Compound	Symmetry	Theory	Average Bader volume of Cu [Å^3]	Average Bader volume of Cd [Å^3]	Average Bader volume of Mn [Å^3]	Average Bader volume of S [Å^3]
Cu2CdMnS4	I-42m, tetragonal	r2SCAN	13.3	19.4	12.5	24.9